1. Cs2SnIBrCl2 [I4mm]: r2SCAN+rVV10 Sn-site Vzz -4.09 ×10²¹ V/m², η of the EFG at Sn 0.00, I-site Vzz 14.0 ×10²¹ V/m², η of the EFG at I 0.00, modulus of the iodine nuclear quadrupole coupling e²Qq/h 232 MHz, highest pure quadrupole resonance frequency of iodine 69.7 MHz
2. K7BaY2B15O30 [R32], substitutional fluorine on the oxygen site, 18f lattice site located at 0.04, 0.15, 0.63: r2SCAN with HSE06 band edges ZPL energy for hole capture by the 0 charge state 5.07 eV, reorganization energy for hole capture by the q = 0 defect 2.40 eV, mean phonon energy Eph for capture of a hole by the 0 charge state 93 meV, lower limit on the Huang–Rhys factor for hole capture by a center of charge 0 25.8, classical activation energy for non-radiative capture of a hole by the defect with charge 0 0.74 eV, peak photon energy emitted if hole capture by the 0 charge state is radiative 2.67 eV
3. HfZr3O8 [I-42m]: r²SCAN main Raman peak position 303 cm⁻¹, percentage of the total Raman spectral area in the strongest line 53, absolute Raman efficiency of the dominant peak 350 ×10⁻⁹ per cm per sr, sum of the scattering efficiencies of all Raman lines 660 ×10⁻⁹ per cm per sr, directionally averaged high-frequency permittivity 4.99
4. magnesium beryllium bromide (MgBe2Br6) [C2/c]: HSE06 calculated electronic band gap 5.73 eV
5. EuMn2As2 [P-3m1], (10-12) surface, ending in Mn over As, As, Mn and Eu and, on the other side, ending in Eu over Mn: r²SCAN γ_avg 0.97 J m-2, mean tensile surface stress τ (in-plane average) 0.4 N/m
6. GaAg3 [Pm-3m]: rev-vdW-DF2 (remark: without LO-TO splitting) top zone-centre optical mode 156 cm⁻¹
7. Cs3Sm3ZrS8 [R-3m]: r2SCAN+rVV10 average net Bader charge per Cs atom 0.81 e, average net Bader charge per Sm atom 1.95 e, average net Bader charge per Zr atom 2.23 e, average net Bader charge per S atom -1.31 e
8. tetragonal Nb5Ge3(100) surface, outermost layer Nb, subsurface Ge: r²SCAN mean in-plane tensile surface stress 2.5 N/m
9. Ni21B6Sb2 [Fm-3m]: r²SCAN maximum local magnetic moment 0.55 μ_B, Js 0.06 T, absolute DOS spin polarization at EF 24 %, min(E_non-FM) − EFM 17 meV per magnetic atom
10. Sr2ZnGe2O7 melilite, mobile holes (h⁺): HSE06+SOC (remark: The holes are so heavy that they may hop rather than move in bands, which the calculation assumes) S at carrier concentration 1e+18 cm⁻³ and T = 300 K 747 uV/K, S at carrier concentration 1e+19 cm⁻³ and T = 300 K 548 uV/K, S at carrier concentration 1e+20 cm⁻³ and T = 300 K 351 uV/K, S at carrier concentration 1e+21 cm⁻³ and T = 300 K 164 uV/K
11. Sc6Cu2Sn intermetallic [Immm]: r²SCAN Cu–Cu nearest-neighbor distance 2.37 Å, closest Sc–Cu contact distance 2.57 Å, closest Sc–Sn contact distance 2.93 Å
12. iron scandium silicide (FeSc2Si2) [P4/mbm], keeping the FeTi2Si2 lattice: OFR2 net magnetic moment μ 0.13 μB/atom
13. melt-quenched amorphous Ta2O5–SiO2 (61.3 mol% Ta2O5, 38.7 mol% SiO2): r2SCAN+rVV10 (remark: a learned potential made the glass; this method failed its lab check; its conductivities tend to be low) diffuson thermal conductivity (Allen-Feldman) at 300 K 0.614 W m⁻¹ K⁻¹, coefficient of thermal diffusivity at 300 K 0.304 mm²/s
14. ZnAlSbTe [R3m]: r2SCAN+rVV10 compression modulus 54 GPa
15. silver manganese bromide (AgMnBr4) [C2/m]: HSE06 calculated electronic band gap 0.00 eV
16. PdSeO4 [C2/c]: r2SCAN+SOC (remark: The undoped crystal's own electrons and holes change the coefficient by 10 μV/K or more up to 10¹⁸ per cm³ at 900 K, and the second set's often at heavier doping and lower temperature too. Those values hang on the gap, and on giving electrons and holes the same relaxation time. r2SCAN usually makes a gap too narrow. HSE06 gives these bands a gap of 3.26 eV; The holes are so heavy that they may hop rather than move in bands, which the calculation assumes) undoped thermopower S at 900 K with relaxation time inversely proportional to the DOS -346 uV/K
17. magnesium tin selenide (MgSnSe2) [R-3m]: GW (G0W0@r2SCAN) calculated electronic band gap 0.82 eV
18. HfZrO4 [Pc], Ta on Hf's site, an ordered alloy: HSE06 total magnetization for charge state q = +1 0 μ_B, total magnetization for charge state q = 0 1 μ_B, total magnetization for charge state q = -1 2 μ_B
19. selenium(IV) oxide (SeO2) [P212121]: HSE06+BSE Eb (lowest direct exciton) 1.008 eV, optical gap (lowest bright exciton) 3.839 eV, real part of the complex refractive index at 589 nm with excitonic effects 2.226; vs expt.: SeO2 (P42/mbc): refractive index 1.76 (at 589 nm)
20. V4In3 intermetallic [P6/mmm], keeping the Ti4In3 lattice: AM05+SOC (remark: doubtful) net magnetic moment μ 0.30 μB/atom
21. MoSi2-type Au2Al, (110) biaxial strain, ε = +3%: r²SCAN (remark: doubtful) strain energy 12.96 meV per atom
22. tin(IV) sulfide (SnS2) [R-3m], conduction-band electrons: HSE06+SOC maximum power factor divided by relaxation time at 300 K 14 ×10¹⁰ W/(m K² s), maximum power factor divided by relaxation time at 600 K 41 ×10¹⁰ W/(m K² s), maximum power factor divided by relaxation time at 900 K 70 ×10¹⁰ W/(m K² s)
23. Pd0.25Ir0.75Si [Pnma], disordered solid solution: r²SCAN mixing enthalpy ΔH_mix -45.5 meV per atom, regular-solution interaction parameter -0.486 eV per shared site, theoretical density 11.51 g/cm3, relative volume deviation from Vegard's law 0.4 %
24. MgSc2B6 [P6/mmm], (10-10) surface, 14.0 Å film: GGA-PBEsol electron work function 3.81 eV